Simulation summary

When rhombohedral HfAg2Cl6 (R-3, #148) is calculated with r²SCAN+SOC, the conventional cell volume (hexagonal axes) is 677.5 Å³, the number of formula units Z is 3 and the volume per atom is 25.09 Å³. We ran DFT (PBEsol) on Ga2Al2N3Sb (Pm) and found that its volume of the conventional unit cell is 114.9 Å³ and its number of formula units Z is 1. When trigonal Bi2Pb7 (P-31m, #162) is calculated with DFT (PBEsol), the cell volume (Z = 1) is 270.6 Å³ and the volume per atom is 30.07 Å³. When hexagonal MoWSe4 (P-6m2, #187) is calculated with DFT-LDA, the unit cell volume is 116.3 Å³ and the number of formula units Z is 1. We ran vdW-DF2 on rhombohedral Sn4PbTe5 (R-3m, #166) and found that its unit-cell volume (hexagonal axes) is 1127 Å³ and its number of atoms in the cell is 30. When tetragonal NiRb2Br4Cl2 (I4/mmm, #139) is calculated with DFT (PBEsol), the conventional cell volume is 500.7 Å³ and the number of formula units Z is 2. We ran PET-OMat-S (machine-learned potential) on SrCo3Ga2 (P6/mmm) and found that its conventional cell volume (Z = 1) is 94.98 Å³. We ran DFT (PBEsol) on purple plague (AuAl2) (Fm-3m) and found that its volume of the unit cell is 217.3 Å³ and its number of atoms in the cell is 12. We ran DFT (PBEsol) on rhombohedral NbScSrBaO6 (R3, #146) and found that its conventional cell volume (hexagonal axes) is 401.4 Å³ and its number of formula units Z is 3. We ran hybrid DFT (HSE06) on L12 Pt3Ti and found that its unit cell volume (Z = 1) is 59.75 Å³. We ran DFT (r2SCAN) on trigonal Eu2HClF2 (P-3m1, #164) and found that its cell volume (Z = 1) is 104.0 Å³. When orthorhombic Zn2Cu3O5 (P222, #16) is calculated with DFT (r2SCAN), the conventional cell volume is 897.6 Å³ and the number of formula units Z is 8. We ran PET-OMAD-S (machine-learned potential) on rock-salt PbTe (Fm-3m) and found that its unit cell volume is 267.2 Å³ and its number of formula units Z is 4. When zinc-blende BeS (F-43m) is calculated with r²SCAN0, the volume of the conventional unit cell (8 atoms) is 114.6 Å³. When tetragonal Al3Au2CuOs2 (P4/mmm, #123) is calculated with DFT (PBEsol), the unit-cell volume (8 atoms) is 112.7 Å³. We ran DFT (PBEsol) on tetragonal Al4VTi (I4_1md, #109) and found that its conventional cell volume is 357.8 Å³, its number of atoms in the cell is 24 and its volume per atom is 14.91 Å³.